Task: estimate the r2SCAN+rVV10 result for Cu2HgGeTe2Se2 [C2].
Answer: energy above hull 20 meV/atom, cohesive energy 3.13 eV/atom, states at Fermi level 0.01 per eV per atom, unenhanced Sommerfeld coefficient 0.16 mJ/(mol K²), density 6.64 g/cm³ and formation energy with spin-orbit coupling -0.196 eV/atom

Q: What does r2SCAN+rVV10 give for NbSe2 [R-3m]?
A: The energy above hull is 55 meV/atom, the cohesive energy is 5.01 eV/atom, the states at Fermi level is 0.64 per eV per atom, the unenhanced Sommerfeld coefficient is 4.50 mJ/(mol K²) and the density is 6.16 g/cm³.
Experiment gives NbSe2 (P63/mmc) a Sommerfeld coefficient of 20.49 mJ/(mol K²) and a density of 6.28 g/cm³.

Q: What does r²SCAN give for Y2Au6Si3 [P-62m]?
A: The energy above hull is 0.0 meV/atom, the cohesive energy is 4.47 eV/atom, the states at Fermi level is 0.35 per eV per atom, the unenhanced Sommerfeld coefficient is 9.2 mJ/(mol K²), the density is 11.25 g/cm³ and the formation energy with spin-orbit coupling is -0.611 eV/atom.

Q: What does r²SCAN give for Ba3MgZn7 [Cmcm]?
A: The energy above hull is 34 meV/atom, the cohesive energy is 1.84 eV/atom, the states at Fermi level is 0.80 per eV per atom, the unenhanced Sommerfeld coefficient is 20.6 mJ/(mol K²) and the density is 4.92 g/cm³.

Task: estimate the r2SCAN+rVV10 result for MnPdTe2 [R3m].
Answer: energy above hull 105 meV/atom, cohesive energy 3.59 eV/atom, states at Fermi level 0.41 per eV per atom, unenhanced Sommerfeld coefficient 3.84 mJ/(mol K²), density 6.75 g/cm³ and formation energy with spin-orbit coupling -0.360 eV/atom

Task: estimate the r2SCAN+rVV10 result for LaPdBi2 [P4/nmm].
Answer: energy above hull 4 meV/atom, cohesive energy 4.26 eV/atom, states at Fermi level 0.67 per eV per atom, unenhanced Sommerfeld coefficient 6.36 mJ/(mol K²), density 10.17 g/cm³ and formation energy with spin-orbit coupling -0.809 eV/atom

Task: estimate the r²SCAN result for Eu2PdAuIn4 [Amm2].
Answer: energy above hull 3 meV/atom, cohesive energy 3.37 eV/atom, states at Fermi level 0.62 per eV per atom, unenhanced Sommerfeld coefficient 11.76 mJ/(mol K²), density 9.18 g/cm³ and formation energy with spin-orbit coupling -0.697 eV/atom

Task: estimate the r²SCAN result for Zr2Nb2C3 [C2/m].
Answer: energy above hull 0.0 meV/atom, cohesive energy 7.56 eV/atom, states at Fermi level 0.30 per eV per atom, unenhanced Sommerfeld coefficient 4.90 mJ/(mol K²) and density 6.95 g/cm³

Q: What does r²SCAN give for Fe7Al [Fm-3m]?
A: The energy above hull is 80 meV/atom, the cohesive energy is 4.55 eV/atom, the states at Fermi level is 0.61 per eV per atom, the unenhanced Sommerfeld coefficient is 11.52 mJ/(mol K²) and the density is 7.12 g/cm³.

Q: What does r²SCAN give for Ta2Co2Al [P4/mbm]?
A: The energy above hull is 164 meV/atom, the cohesive energy is 6.03 eV/atom, the states at Fermi level is 0.34 per eV per atom, the unenhanced Sommerfeld coefficient is 4.00 mJ/(mol K²), the density is 11.69 g/cm³ and the formation energy with spin-orbit coupling is -0.241 eV/atom.

Q: What does r²SCAN give for La8PdPt5 [I-4]?
A: The energy above hull is 16 meV/atom, the cohesive energy is 5.62 eV/atom, the states at Fermi level is 1.06 per eV per atom, the unenhanced Sommerfeld coefficient is 35.0 mJ/(mol K²), the density is 9.48 g/cm³ and the formation energy with spin-orbit coupling is -1.027 eV/atom.

Task: estimate the r²SCAN result for Y4GeSiC [Cmcm].
Answer: energy above hull 45 meV/atom, cohesive energy 5.40 eV/atom, states at Fermi level 0.07 per eV per atom, unenhanced Sommerfeld coefficient 1.19 mJ/(mol K²) and density 4.69 g/cm³

Q: What does r²SCAN give for Ti4Ta2Nb [P-1]?
A: The energy above hull is 69 meV/atom, the cohesive energy is 5.80 eV/atom, the states at Fermi level is 1.41 per eV per atom, the unenhanced Sommerfeld coefficient is 23.24 mJ/(mol K²), the density is 8.70 g/cm³ and the formation energy with spin-orbit coupling is 0.063 eV/atom.

Q: What does r²SCAN give for Sr13Si14O [C2/m]?
A: The energy above hull is 6 meV/atom, the cohesive energy is 3.97 eV/atom, the states at Fermi level is 0.35 per eV per atom, the unenhanced Sommerfeld coefficient is 23.0 mJ/(mol K²) and the density is 3.50 g/cm³.

Q: What does r²SCAN give for Zr3NbRh2 [P4/mmm]?
A: The energy above hull is 42 meV/atom, the cohesive energy is 6.28 eV/atom, the states at Fermi level is 0.68 per eV per atom, the unenhanced Sommerfeld coefficient is 9.66 mJ/(mol K²) and the density is 8.57 g/cm³.

Q: What does r²SCAN give for UPdPt6 [P4/mmm]?
A: The energy above hull is 6 meV/atom, the cohesive energy is 5.95 eV/atom, the states at Fermi level is 0.72 per eV per atom, the unenhanced Sommerfeld coefficient is 13.68 mJ/(mol K²), the density is 19.18 g/cm³ and the formation energy with spin-orbit coupling is -0.499 eV/atom.